Simulation summary

| formula | symmetry | theory | result |
|---|---|---|---|
| Ga$_3$AlO$_3$ | P$\bar{3}$, trigonal | r2SCAN | volume of the unit cell (14 atoms) 184.7 Å³ |
| LaCu2AlS4 | I222 | r2SCAN | unit cell volume (16 atoms) 314.9 Å³; volume per atom 19.68 Å³ |